DFT results

Calculations on the (001) surface plane of tetragonal GaCo8 (I4/mmm) (3.5 Å slab) with PBEsol+DMFT yield a Sommerfeld constant of 399.51 mJ/(mol K²).
With PBEsol+DMFT, we obtain for monoclinic Al3AgNi2 (P2/m) a Sommerfeld constant of 3.876 mJ/(mol K²).
With PBEsol+DMFT, we obtain for CrRu3Zn2 (P4/mmm) a Sommerfeld constant of 25.314 mJ/(mol K²).
Calculations on tetragonal TiHf3C4 (I4/mmm) with PBEsol+DMFT yield a Sommerfeld constant of 2.800 mJ/(mol K²).
With PBEsol+DMFT, we obtain for orthorhombic Pt2Co3Nb3 (Pmm2) a Sommerfeld constant of 74.936 mJ/(mol K²).
With PBEsol+DMFT, we obtain for hexagonal titanium(II) sulfide (TiS) (P-6m2) a Sommerfeld constant of 0.842 mJ/(mol K²).
Calculations on tetragonal Au3NiZr2 (P4mm) with PBEsol+DMFT yield a Sommerfeld constant of 6.438 mJ/(mol K²).
With PBEsol+DMFT, we obtain for hexagonal PdFeS2 (P-6m2) (-3% strain applied along the [0001] axis) a Sommerfeld constant of 10.660 mJ/(mol K²).
Calculations on tetragonal Pt4Co5Ti (P4/mmm) with PBEsol+DMFT yield a Sommerfeld constant of 288.1 mJ/(mol K²).
Calculations on monoclinic ReVSe3Te (Pm) with PBEsol+DMFT yield a Sommerfeld constant of 4.902 mJ/(mol K²).
Calculations on monoclinic Ni2Pd4Si5Ge3 (Cm) with PBEsol+DMFT yield a Sommerfeld constant of 9.70 mJ/(mol K²).
With PBEsol+DMFT, we obtain for tetragonal Co2IrTi3 (P4/mmm) a Sommerfeld constant of 24.378 mJ/(mol K²).